Calculated properties

ordered Sr0.5Ca0.5Te [P4/mmm, #123] was studied in PBEsol on HSE06 bands + SOC, where its electron mobility at 300 K (mean over directions) equals 65.79 cm²/(V s), its electron mobility at 300 K (in the basal plane) equals 64.89 cm²/(V s), its electron mobility at 300 K (along c) equals 67.59 cm²/(V s), its hole mobility at 300 K (mean over directions) equals 51.06 cm²/(V s), its hole mobility at 300 K (in the basal plane) equals 51.75 cm²/(V s) and its hole mobility at 300 K (along c) equals 49.67 cm²/(V s).
RbLiSe [P4/nmm, #129] was studied in PBEsol on HSE06 bands + SOC, where its electron mobility at 300 K (mean over directions) equals 81.92 cm²/(V s), its electron mobility at 300 K (in the basal plane) equals 82.04 cm²/(V s) and its electron mobility at 300 K (along c) equals 81.70 cm²/(V s).
zinc-blende beryllium sulfide [F-43m, #216] (+1.5% (001) biaxial strain) was studied in PBEsol on HSE06 bands + SOC, where its electron mobility at 300 K (mean over directions) equals 518.3 cm²/(V s), its electron mobility at 300 K (in the strained plane, on average) equals 642.3 cm²/(V s), its electron mobility at 300 K (normal to the strained plane) equals 270.2 cm²/(V s), its hole mobility at 300 K (mean over directions) equals 185.9 cm²/(V s), its hole mobility at 300 K (in the strained plane, on average) equals 181.9 cm²/(V s) and its hole mobility at 300 K (normal to the strained plane) equals 193.9 cm²/(V s).
GeSi2 [P-3m1] (-0.5% biaxial strain in the (0001) plane) was studied in PBEsol on HSE06 bands + SOC (remark: doubtful), where its electron mobility at 300 K (mean over directions) equals 1298 cm²/(V s), its electron mobility at 300 K (in the strained plane, on average) equals 1282 cm²/(V s), its electron mobility at 300 K (normal to the strained plane) equals 1330 cm²/(V s), its hole mobility at 300 K (mean over directions) equals 1929 cm²/(V s), its hole mobility at 300 K (in the strained plane, on average) equals 2519 cm²/(V s) and its hole mobility at 300 K (normal to the strained plane) equals 747.9 cm²/(V s).
Within PBEsol on HSE06 bands + SOC, YScAl2N4 [P2/m, #10] (+3.6% (001) biaxial strain) (remark: doubtful) is found to have an electron mobility at 300 K (mean over directions) of 222.8 cm²/(V s), an electron mobility at 300 K (in the strained plane, on average) of 221.8 cm²/(V s), an electron mobility at 300 K (normal to the strained plane) of 224.8 cm²/(V s), a hole mobility at 300 K (mean over directions) of 145.0 cm²/(V s), a hole mobility at 300 K (in the strained plane, on average) of 110.6 cm²/(V s) and a hole mobility at 300 K (normal to the strained plane) of 213.8 cm²/(V s).
YSc2AlN4 [Cmmm] (+1.2% biaxial strain in the (010) plane) was studied in PBEsol on HSE06 bands + SOC, where its electron mobility at 300 K (mean over directions) equals 598.5 cm²/(V s), its electron mobility at 300 K (in the strained plane, on average) equals 675.3 cm²/(V s), its electron mobility at 300 K (normal to the strained plane) equals 445.0 cm²/(V s), its hole mobility at 300 K (mean over directions) equals 327.4 cm²/(V s), its hole mobility at 300 K (in the strained plane, on average) equals 388.2 cm²/(V s) and its hole mobility at 300 K (normal to the strained plane) equals 205.8 cm²/(V s).